{"compound": "WS2:Nb ([Nb] = 10^20.68 cm⁻³, growth temperature 950 °C, anion share 0.9)", "method": "VASP (PBEsol with hybrid band edges)", "remark": "an upper limit", "base-10 logarithm of the compensating charge per cubic centimeter": 12}